{"formula": "PtSSe", "sg": "P3m1", "xc": "r²SCAN+D3(BJ)", "unit-cell volume [Å³]": 237.8, "number of atoms in the cell": 12, "volume per atom [Å³]": 19.81}